A (001) slab of LuPO4 [#88] (8.2 Å thick) was studied in HSE, where its surface ionization potential equals 8.44 eV.
A random solid solution of Ba0.875Sr0.125Cu2O2 [#141] was studied in r²SCAN, where its average first-neighbour Ba–O interatomic distance equals 2.79 Å and its average first-neighbour Sr–O interatomic distance equals 2.63 Å.
Within MACE-MPA-0 (machine-learned potential), Zn9Ni2Au [#123] is found to have a lowest optical-branch frequency at the BZ center (negative for an imaginary mode) of 48.30 cm^-1.
InTaS2 [#194] was studied in r²SCAN, where its density of states at the Fermi level with spin-orbit coupling equals 0.34 per eV per atom.
Within r2SCAN with HSE06 band edges, a Sc antisite on the As site in NH4ScAs2O7 [#14] (reduced coordinates (0.44, 0.63, 0.69), position 4e) (remark: further charges may be stable; The perfect crystal gains by a distortion that a defect or a carrier set off in another calculation, so it is probably unstable at 0 K, and these numbers are for the undistorted form; From another starting structure this defect rearranged the whole cell, so a lower form exists, its energies are upper limits, and its levels may be wrong) is found to have an E_ZPL (electron capture, initial charge -1) of 3.36 eV, a lattice reorganization energy λ (e⁻ capture, initial q = -1) of 1.48 eV, an average phonon energy for electron capture in charge state -1 of 79 meV, a classical barrier for nonradiative electron capture in the -1 charge state of 0.60 eV, a peak photon energy emitted if electron capture by the -1 charge state is radiative of 1.89 eV and an emission bandwidth at 300 K for electron capture by a center of charge -1 of 0.84 eV.
CaSn2N2 [#166] was studied in r2SCAN+rVV10, where its bulk-to-shear modulus ratio equals 1.80, its longitudinal sound velocity equals 3.81 km/s, its transverse sound velocity equals 2.15 km/s, its average speed of sound equals 2.40 km/s, its Θ_D equals 271 K and its minimum lattice thermal conductivity equals 0.65 W/m-K.
FeRh2Ge [#225] was studied in LDA, where its formation energy from the elements equals -0.23 eV/atom.
Experiment gives V2O3 (monoclinic, C2/c) an optical gap of 0.66 eV (low-temperature insulating phase). Within r2SCAN+U, V2O3 [#14] is found to have a calculated minimum vertical gap between the valence and conduction bands of 0.93 eV.